DFT results

* Al2SSe2 [Imm2, No. 44]: DFT (r2SCAN) mean clamped-ion dielectric constant 4.975, long-wavelength index of refraction (isotropic average) 2.230